Computed values

compound  space group  functional  remark  result
Hf6Be22B  Fm-3m  DFT-r2SCAN  -  cell volume V (Z = 4) 1238 Å³
iron(II) oxide (FeO)  Cmcm, No. 63  DFT-r2SCAN  -  unit cell volume 89.43 Å³; number of atoms in the cell 8
calcium tungstate (CaWO<sub>4</sub>)  I4<sub>1</sub>/a, No. 88  DFT-r2SCAN  -  cell volume V (24 atoms) 314.1 Å³
Ga<sub>3</sub>B<sub>2</sub>P<sub>5</sub>  Imm2, No. 44  DFT-PBEsol  -  unit-cell volume (Z = 2) 324.9 Å³
W<sub>5</sub>TaNi<sub>2</sub>  P-4m2, No. 115  DFT-r2SCAN  -  cell volume 118.8 Å³; number of formula units Z 1
KYTe2  R-3m  r2SCAN+rVV10  -  cell volume V (hexagonal axes, Z = 3) 419.4 Å³
Ca<sub>3</sub>HfSi<sub>2</sub>O<sub>9</sub>  P2<sub>1</sub>/c, No. 14  DFT-r2SCAN  -  unit cell volume (Z = 4) 777.6 Å³
MgHgZnS<sub>3</sub>  Imm2, No. 44  DFT-r2SCAN  -  unit cell volume (12 atoms) 271.3 Å³; volume per atom 22.61 Å³
Ni3O4  Cmmm  r2SCAN+U  -  conventional cell volume (Z = 2) 138.7 Å³; volume per atom 9.910 Å³
ordered Sn<sub>0.25</sub>Si<sub>0.5</sub>Ge<sub>0.25</sub>  Cm, No. 8  PET-MAD-S 1.6 (machine-learned potential)  -  conventional cell volume (16 atoms) 387.5 Å³
Cd<sub>2</sub>ZnSeTe<sub>2</sub>  C222, No. 21  Stillinger-Weber (force field)  doubtful: it relaxed to a cell whose proportions differ from the given one's by over 8%  cell volume (12 atoms) 335.1 Å³
GeIn<sub>2</sub>Te<sub>4</sub>  R3m, No. 160  r2SCAN+rVV10  -  cell volume V (hexagonal axes, 21 atoms) 628.4 Å³
Rb<sub>2</sub>In<sub>2</sub>PbSn  P4mm, No. 99  DFT-PBEsol  -  unit cell volume (Z = 1) 212.8 Å³
rhombohedral Ge4SSeTe2  R3m, rhombohedral  DFT-r2SCAN  -  unit cell volume (hexagonal axes) 602.4 Å³; number of formula units Z 3
2H-WSSe  -  PBE+D3(BJ)  -  cell volume (Z = 2) 111.3 Å³
tin(II) bromide iodide (SnIBr)  P2<sub>1</sub>/c, No. 14  rev-vdW-DF2  -  cell volume V 417.2 Å³; number of atoms in the cell 12